DFT results

compound & symmetry & case & functional & remark & result \\
\hline
CaLaNiZn & Amm2 & - & r2SCAN & - & elastic constant C11 61.3 GPa; elastic constant C12 38.6 GPa; elastic constant C13 34.8 GPa; elastic constant C22 66.5 GPa; elastic constant C23 32.3 GPa; elastic constant C33 52.5 GPa \\
Nb₄InC₃ & P6₃/mmc & - & r2SCAN & - & σ_abs/V for a small spherical nanoparticle in water at λ = 400–700 nm 10 μm²/μm³; σ_abs/V for a small spherical nanoparticle in water at λ = 700–1350 nm 2.7 μm²/μm³ \\
a-Hf₀.₆₈Si₀.₃₂Ox & - & - & r²SCAN+rVV10 & a learned potential made the glass & mean Born effective charge of hafnium 4.82 e; mean Born effective charge of oxygen -2.19 e; mean Born effective charge of silicon 3.52 e \\
Ga2Al6P6S3 & Cmc21 & - & r²SCANh & - & magnetic moment 0.00 Bohr magnetons per atom \\
PdPt5Bi & P4/mmm & - & r2SCAN & - & σ_abs/V for a small spherical nanoparticle in water at λ = 400–700 nm 14 μm²/μm³; σ_abs/V for a small spherical nanoparticle in water at λ = 700–1350 nm 3.0 μm²/μm³ \\
EuY₃ & Imm2 & - & r2SCAN & - & mean Bader charge on europium atoms 0.46 e; mean Bader charge on yttrium atoms -0.13 e \\
PtGa₅ & I4/mcm & - & r2SCAN & - & CIELAB lightness 85; CIELAB a* 0.00; CIELAB b* -3; chroma C* 3 \\
P63mc MoN(10-10) on P63/mmc CuAlO2(10-10) & - & - & r²SCAN+rVV10 & this method failed a lab check: work of separation & W_sep 1.99 J m⁻² \\
Ti6Fe7Zn5 & P63/mmc & - & r²SCAN+DMFT at 600 K with a fixed double counting, paramagnetic & - & paramagnetic DMFT band gap 0.0 eV; largest unscreened (instantaneous) local moment along one axis within DMFT 1.93 μB; largest long-lived local moment of the paramagnet along a single axis from dynamical mean-field theory 0.74 μB \\
diamond (C) & - & hydrogen interstitial (Hᵢ) & HSE06 & shallow levels aren't counted & highest stable q 1 e; minimum stable charge -1 e \\
BaCaRhGa & R3m & - & r²SCAN+rVV10 & - & shear modulus 7.1 GPa; Young's modulus of elasticity 19.5 GPa; Poisson's coefficient ν 0.38; density 4.54 g cm⁻³; inverse volume compressibility 23.8 GPa; elastic anisotropy (universal index) 2.7 \\
Mg5Bi & Cmmm & - & r2SCAN & - & σ_abs/V for a small spherical nanoparticle in water at λ = 400–700 nm 11 μm²/μm³; σ_abs/V for a small spherical nanoparticle in water at λ = 700–1350 nm 2.7 μm²/μm³ \\